First-principles data

1. tetragonal La$_{2}$Pd$_{4}$As$_{3}$P (space group P$\bar{4}$m2): r²SCAN cell volume V 193.1 Å³, number of formula units Z 1
2. Sc2Pd8Si3As2 (space group Cmce): r²SCAN unit-cell volume 970.8 Å³, number of formula units Z 4, volume per atom 16.18 Å³